r2SCAN run on GdOS (space group Cmce) finished: mean Bader basin volume (Gd) = 15.2 Å³, mean Bader basin volume (O) = 13.9 Å³, mean Bader basin volume (S) = 22.6 Å³
r2SCAN run on Ca2RhB10 (space group Pbam) finished: mean Bader basin volume (Ca) = 12.4 Å³, mean Bader basin volume (Rh) = 17.1 Å³, mean Bader basin volume (B) = 9.4 Å³
r2SCAN+rVV10 run on CsAuThSe3 (space group Cmcm) finished: mean Bader basin volume (Cs) = 36.7 Å³, mean Bader basin volume (Au) = 24.5 Å³, mean Bader basin volume (Th) = 21.4 Å³, mean Bader basin volume (Se) = 33.8 Å³
r2SCAN run on Na6RuF12 (space group P-1) finished: mean Bader basin volume (Na) = 8.5 Å³, mean Bader basin volume (Ru) = 9.3 Å³, mean Bader basin volume (F) = 16.2 Å³
r2SCAN+U run on Bi2MnFeO6 (space group P1) finished: mean Bader basin volume (Bi) = 17.9 Å³, mean Bader basin volume (Mn) = 8.0 Å³, mean Bader basin volume (Fe) = 7.7 Å³, mean Bader basin volume (O) = 12.4 Å³
r2SCAN run on LiCaAlN2 (space group P21/c) finished: mean Bader basin volume (Li) = 3.0 Å³, mean Bader basin volume (Ca) = 11.9 Å³, mean Bader basin volume (Al) = 4.0 Å³, mean Bader basin volume (N) = 19.0 Å³
r2SCAN run on Mg4Pt2Zn (space group R-3m) finished: mean Bader basin volume (Mg) = 6.3 Å³, mean Bader basin volume (Pt) = 39.9 Å³, mean Bader basin volume (Zn) = 18.4 Å³
r2SCAN+rVV10 run on InGeS3 (space group P-31m) finished: mean Bader basin volume (In) = 15.5 Å³, mean Bader basin volume (Ge) = 14.1 Å³, mean Bader basin volume (S) = 27.6 Å³
r2SCAN run on Sc5Pt9Si7 (space group P-6) finished: mean Bader basin volume (Sc) = 10.6 Å³, mean Bader basin volume (Pt) = 22.1 Å³, mean Bader basin volume (Si) = 11.9 Å³
r2SCAN run on NaMgPO4 (space group Pnma) finished: mean Bader basin volume (Na) = 7.9 Å³, mean Bader basin volume (Mg) = 5.0 Å³, mean Bader basin volume (P) = 2.8 Å³, mean Bader basin volume (O) = 15.5 Å³
r2SCAN run on NbMnNi4 (space group C2/m) finished: mean Bader basin volume (Nb) = 12.6 Å³, mean Bader basin volume (Mn) = 10.8 Å³, mean Bader basin volume (Ni) = 12.3 Å³
r2SCAN run on Y3RuAl3 (space group C2/m) finished: mean Bader basin volume (Y) = 17.9 Å³, mean Bader basin volume (Ru) = 33.5 Å³, mean Bader basin volume (Al) = 24.1 Å³
r2SCAN run on Mn5Co6As (space group Immm) finished: mean Bader basin volume (Mn) = 10.4 Å³, mean Bader basin volume (Co) = 12.0 Å³, mean Bader basin volume (As) = 14.6 Å³
r2SCAN run on TbNi4P2 (space group P42/mnm) finished: mean Bader basin volume (Tb) = 14.5 Å³, mean Bader basin volume (Ni) = 11.2 Å³, mean Bader basin volume (P) = 15.1 Å³
r2SCAN+rVV10 run on YTe3 (space group Cmcm) finished: mean Bader basin volume (Y) = 16.2 Å³, mean Bader basin volume (Te) = 34.6 Å³
r2SCAN+rVV10 run on InGaGeF6 (space group P3m1) finished: mean Bader basin volume (In) = 29.9 Å³, mean Bader basin volume (Ga) = 6.6 Å³, mean Bader basin volume (Ge) = 18.0 Å³, mean Bader basin volume (F) = 15.0 Å³